{"formula": "Pm-3m Ni3Si(100) on I41/amd TiO2(112)", "xc": "r2SCAN+rVV10", "shortest film–substrate distance [Å]": 1.87, "dipole potential step across the interface [eV]": -0.31}
{"formula": "vanadium nitride (100) on a tantalum pentoxide (100) substrate", "xc": "r2SCAN+rVV10", "shortest film–substrate distance [Å]": 2.01, "dipole potential step across the interface [eV]": -0.806}
{"formula": "Fd-3m MgAl2O4(100) on I4mm Pb2ZrTiO6(110) [perovskite (100)]", "xc": "r2SCAN+rVV10", "shortest film–substrate distance [Å]": 1.80}
{"formula": "yttrium dodecaboride (110) on an yttrium fluoride (010) substrate", "xc": "r2SCAN+rVV10", "shortest film–substrate distance [Å]": 2.34, "dipole potential step across the interface [eV]": -0.348}